{"formula": "Rb2MgGeTe4", "sg": "I-42m", "xc": "SCAN", "remark": "doubtful: it includes the strain energy of another functional's geometry", "formation enthalpy [eV/atom]": -0.8}
{"formula": "CuSiO3", "sg": "Pmma", "case": "double counting: following, bands: pbesol, kelvin: 600", "xc": "PBEsol+DMFT at 600 K", "magnetic-ion character at the poorer band edge in DMFT, set to 0 if gapless or if a wide band determines the gap [%]": 43}